Computed values

FeSmSi [#129] / r2SCAN / closest Fe–Si contact distance 2.42 angstrom / closest Sm–Fe contact distance 2.99 angstrom
LiNCO [#63] / rev-vdW-DF2 / volume per atom 10.4 A^3/atom
Ba3Zn3Bi4 [Pnma] / r2SCAN / magnetic moment per atom 0.00 μB/atom
Rh<sub>5</sub>Sr<sub>2</sub>Sb<sub>4</sub> [#69], tin dopant on an antimony site (Sn<sub>Sb</sub>), 1 out of 12 / r2SCAN / DOS near E<sub>F</sub> (about ±0.4 eV) 0.512 states/eV per atom
Os<sub>4</sub>Zr<sub>11</sub> [#225], 189Os Mössbauer parameters / r2SCAN / site-averaged isomer shift δ<sub>IS</sub> referenced to a ¹⁸⁹Ir source -1.76 mm/s
ZrSc<sub>2</sub>La [#47] / r2SCAN / number of 4d electrons per zirconium atom in filled states 3.2 / zirconium 4d band centre (filled states only, Fermi level at zero) -1.01 eV
PdCa<sub>3</sub>Sr [#6] / r2SCAN / formation energy from the elements -0.29 eV/atom
hcp cobalt [#194], vanadium–vacancy pair moving on the cobalt sublattice / r2SCAN (remark: In r2SCAN this host's supercell distorts by itself, as its close-packed layers shift by about 0.02 Å into pairs, which gains about 0.3 eV) / E<sub>m</sub> (3D) 0.85 eV / energy of the highest saddle point for an impurity jump 0.31 eV / Q<sub>d</sub> 2.66 eV; vs measured: Co (phase not stated): activation energy of diffusion = 53 kcal/mol, or 2.3 eV (for V, 1373 to 1573 K, chemical diffusion, 0-17 at% V)
Al<sub>6</sub>Cu<sub>6</sub>Tb [#71] / r2SCAN / bulk modulus B 125 GPa
Bi<sub>5</sub>Ba<sub>5</sub>O<sub>13</sub> [#5] / r2SCAN / electron density-of-states effective mass 1.2 m_0 / effective density of states in the conduction band at 300 K 3.3e+19 per cm³ / energy difference between the first and second conduction bands 0.21 eV / m<sub>h</sub>* 0.54 m_0 / hole DOS mass m<sub>dh</sub> 0.57 m_0 / N<sub>V</sub> (300 K) 1.1e+19 per cm³
GaCaIO<sub>6</sub> [#163] / r2SCAN / energy separation between the two highest valence bands 0.00 eV
Pt<sub>4</sub>NiV<sub>3</sub> [#47] / r2SCAN / unscreened plasma frequency 2.77 eV / RMS Fermi velocity 2.32 ×10⁵ m/s / ρ<sub>0</sub> × λ 16.9 ×10⁻¹⁶ Ω m² / ħω_p,min 2.61 eV / maximum plasma frequency 2.89 eV / best-axis ρλ 14.9 ×10⁻¹⁶ Ω m²